At the r2SCAN level, Mg3Hg (P63/mmc, #194) shows a formation energy from the elements of -0.1 eV per atom. In the lab, Mg3Hg (phase not stated) shows a formation enthalpy of -84.5 kJ/mol (298 K, Knudsen effusion mass spectrometry). According to r2SCAN, MoPt2Cu (P4/mmm, #123) has a formation energy from the elements of -0.3 eV per atom. At the rVV10 level, chalcopyrite AgGaS2 (I-42d) shows a formation energy from the elements of -0.5 eV per atom. As measured, AgGaS2 (I-42d) has a formation enthalpy of -302.8 kJ/mol (298 K, EMF). At the LDA level, Hf3Zr3S2Se10 (Cm, #8) (remark: doubtful: it includes the strain energy of another functional's geometry) shows a formation energy from the elements of -1.4 eV per atom.